Computed values

HSE06 + SOC predicts that Ba3CrO6 in Cmc21 (remark: The electrons are so heavy that they may hop rather than move in bands, which the calculation assumes) has a undoped Seebeck coefficient (a, 900 K) of -1036 μV/K, a undoped Seebeck coefficient (b, 900 K) of -1089 μV/K and a undoped Seebeck coefficient (c, 900 K) of 1054 μV/K.
r2SCAN + SOC predicts that DyCuGe in P6_3mc (remark: The undoped crystal's own electrons and holes change the coefficient by 10 μV/K or more up to 10²¹ per cm³ at 300 K, up to 10²¹ at 600 K and up to 10²¹ at 900 K, and the second set's often at heavier doping and lower temperature too. Those values, of which some even have their sign reversed, hang on the overlap, and on giving electrons and holes the same relaxation time. r2SCAN can close a real gap. In the DFT code and without spin-orbit coupling, HSE06 gives these bands no gap) has a undoped Seebeck coefficient (a, 300 K) of -21 μV/K, a undoped Seebeck coefficient (a, 600 K) of -34 μV/K, a undoped Seebeck coefficient (a, 900 K) of -36 μV/K, a undoped Seebeck coefficient (c, 300 K) of 8 μV/K, a undoped Seebeck coefficient (c, 600 K) of 13 μV/K and a undoped Seebeck coefficient (c, 900 K) of 11 μV/K.
r2SCAN + SOC gives dirhodium trisulfide in Pbcn (remark: The undoped crystal's own electrons and holes change the coefficient by 10 μV/K or more up to 10¹⁹ per cm³ at 600 K and up to 10²⁰ at 900 K, and the second set's often at heavier doping and lower temperature too. Those values hang on the gap, and on giving electrons and holes the same relaxation time. r2SCAN usually makes a gap too narrow) a undoped Seebeck coefficient (c, 300 K) of 340 μV/K and a undoped Seebeck coefficient (c, 600 K) of 112 μV/K.
HSE06 + SOC gives Y2ScIn3Te6 in C2/m a undoped Seebeck coefficient (best conducting, 300 K) of -33 μV/K, a undoped Seebeck coefficient (best conducting, 600 K) of 92 μV/K, a undoped Seebeck coefficient (best conducting, 900 K) of 110 μV/K, a undoped Seebeck coefficient (second, 300 K) of 50 μV/K, a undoped Seebeck coefficient (second, 600 K) of -41 μV/K and a undoped Seebeck coefficient (second, 900 K) of -39 μV/K.